Calculated properties

Calculations on CaY3In8 (space group R3m) with r²SCAN yield a calculated band gap of 0.0 eV.

With r2SCAN+SOC, we obtain for ScHf2Rh3 (space group P4/mmm) a density of states N(E) averaged over approximately E_F ± 0.2 eV of 0.741 states/eV per atom.